DFT results

Y2Pd3ZnGe4 (P-4m2) by DFT (r2SCAN) -> ΔE_hull 23 meV/atom, cohesive energy (E_coh) 4.49 eV per atom, total density of states (TDOS) at E_F 0.29 per eV per atom, Sommerfeld constant without mass enhancement 6.8 mJ/(mol K²), crystallographic density D_x 7.77 g/cm³
MoMnAl2 (P4mm) by DFT (r2SCAN) -> ΔE_hull 182 meV/atom, cohesive energy (E_coh) 4.15 eV per atom, total density of states (TDOS) at E_F 0.31 per eV per atom, Sommerfeld constant without mass enhancement 2.92 mJ/(mol K²), crystallographic density D_x 6.26 g/cm³